At the r²SCAN level, Dy2Mn2O7 pyrochlore shows a cell volume V of 968.0 Å³ and a number of formula units Z of 8. At the vdW-DF level, Sr6Al2O in Fm-3m shows a cell volume V (36 atoms) of 1216 Å³. At the r²SCAN level, Hg2Cd in I4/mmm shows a cell volume V of 143.4 Å³, a number of atoms in the cell of 6 and a volume per atom of 23.90 Å³. According to r²SCAN, Mg4RhZn3 in P4/mmm has a cell volume V of 131.0 Å³ and a number of formula units Z of 1. At the mBEEF level, BaMgAu in P4/nmm shows a cell volume V of 193.5 Å³ and a number of formula units Z of 2. At the r2SCAN+rVV10 level, wurtzite-derived zinc silicon nitride shows a cell volume V of 163.5 Å³, a number of formula units Z of 4 and a volume per atom of 10.22 Å³. At the r²SCAN level, LuHfF7 in P2_1 shows a cell volume V (Z = 2) of 267.5 Å³. According to HSE06, AlNbPt2 in P4/mmm has a cell volume V (4 atoms) of 60.27 Å³ and a volume per atom of 15.07 Å³. At the r²SCAN level, RbYIn2I6 in R3 shows a cell volume V (hexagonal axes) of 1449 Å³, a number of atoms in the cell of 30 and a volume per atom of 48.29 Å³. According to r²SCAN, Mg2VO3 in Imm2 has a cell volume V of 341.6 Å³ and a number of atoms in the cell of 36. According to r²SCAN, Ba2Pd6GeAs in R-3m has a cell volume V (hexagonal axes) of 653.1 Å³ and a number of atoms in the cell of 30. According to r²SCAN, LiCoTe in F-43m has a cell volume V of 241.7 Å³ and a number of atoms in the cell of 12. At the PET-MAD-S 1.6 (machine-learned potential) level, RbLiTa2O6 in Pmm2 shows a cell volume V (10 atoms) of 128.5 Å³ and a volume per atom of 12.85 Å³. At the r2SCAN+rVV10 level, CuAlTe2 in I-42d shows a cell volume V of 433.0 Å³ and a number of formula units Z of 4. According to r²SCAN, MoMnFe2 in F-43m has a cell volume V (Z = 4) of 201.1 Å³. At the r²SCAN level, LaNi2Al3 in Cmcm shows a cell volume V (Z = 4) of 403.2 Å³. According to r2SCAN+rVV10, Rb3KPo2 in P-4m2 has a cell volume V (6 atoms) of 314.6 Å³. According to r²SCAN, PbB2ZrS5O in P1 has a cell volume V (Z = 1) of 204.6 Å³. According to PBEsol, silica in Pccn has a cell volume V (Z = 8) of 331.2 Å³ and a volume per atom of 13.80 Å³. According to r2SCANh, pyrochlore bismuth pyrotitanate has a cell volume V of 1089 Å³, a number of atoms in the cell of 88 and a volume per atom of 12.38 Å³. At the r²SCAN level, Ni5Ga2Si in I4/mmm shows a cell volume V of 179.0 Å³ and a number of atoms in the cell of 16. At the PBEsol level, NbRu5CoAl5 in I-4m2 shows a cell volume V of 319.3 Å³ and a number of formula units Z of 2. According to PBEsol, Pb2SbVO6 in Pmm2 has a cell volume V (10 atoms) of 132.3 Å³. At the SevenNet-0 (machine-learned potential) level, NbSiC2 in P3m1 shows a cell volume V (12 atoms) of 147.1 Å³.